DFT results

NpSi$_{3}$ (P4/mmm) (+0.8% biaxial strain in the (001) plane) was studied in DFT (PBEsol), where its magnetic moment per atom equals 0.00 Bohr magnetons per atom.
Within hybrid DFT (HSE06), TlMn$_{3}$(BO$_{3}$)$_{4}$ (C2) is found to have a computed direct band gap of 2.34 eV and a computed E$_{g}$ (with SOC) of 1.96 eV.
Within DFT (r2SCAN), LaAu$_{2}$In (P6$_{3}$/mmc) is found to have a volume-normalized absorption cross section of a small nanosphere in water (400–700 nm) of 24 μm²/μm³ and a volume-normalized absorption cross section of a small nanosphere in water (700–1350 nm) of 6.9 μm²/μm³.
Within r²SCAN+rVV10, TlDyIn$_{2}$Cl$_{6}$ (R3) is found to have an average volume per atom of 30.1 A^3/atom.